Calculated properties

At the HSE06 hybrid DFT level, MgHgMoO4 (No. 216) shows a calculated lowest direct bandgap of 4.43 eV.